- Li₈Sb₂O₉ (P-1): r2SCAN unit cell volume 378.5 Å³, number of formula units Z 2, volume per atom 9.960 Å³
- low cristobalite (SiO₂): non-SCC DFTB (tight binding) unit cell volume 162.3 Å³, number of atoms in the cell 12
- ZnBeGe₂N₄ (I-4): r2SCAN volume of the conventional unit cell 163.7 Å³, number of formula units Z 2
- rutile SnO₂ (P4₂/mnm): LDA unit cell volume 71.33 Å³, number of atoms in the cell 6
- Ba15YbHf16O48 (Cm): r2SCAN0 unit-cell volume 2298 Å³, number of atoms in the cell 160, volume per atom 14.36 Å³
- Au₃VTe₄ (P-43m): HSE06 unit-cell volume 250.3 Å³, number of formula units Z 1, volume per atom 31.29 Å³
- Co₃Al (Fm-3m): r2SCAN unit cell volume 181.1 Å³, number of formula units Z 4
- BaSrC₃ (P2₁/m): r2SCAN conventional cell volume 189.9 Å³, number of atoms in the cell 10, volume per atom 18.99 Å³
- Al₃B₂As₅ (I-4m2): r2SCAN unit cell volume (Z = 2) 379.5 Å³
- Mg₂Ti₄CN (P-3m1): r2SCAN conventional cell volume (8 atoms) 120.2 Å³
- Tl₃AgSe₂ (P2₁/c): r2SCAN+rVV10 volume of the conventional unit cell (24 atoms) 657.8 Å³
- K₂Tl₂P₂S₆ (C2/m): r2SCAN+rVV10 volume of the unit cell 649.9 Å³, number of formula units Z 2, volume per atom 27.08 Å³
- w-BN: PBEsol cell volume (4 atoms) 23.54 Å³
- HfZr (P-6m2): PBE unit cell volume 45.84 Å³, number of formula units Z 1
- BVO₄ (I4₁/amd): r2SCAN unit cell volume (Z = 4) 190.0 Å³, volume per atom 7.918 Å³
- Ca3Ag7Ga2 (R-3m): r2SCAN unit-cell volume (hexagonal axes) 751.7 Å³, number of atoms in the cell 36, volume per atom 20.88 Å³